DFT results

holmium digallide in P6/mmm, no. 191, (11-22) facet
functional: r²SCAN
surface formation energy: 1.28 J/m^2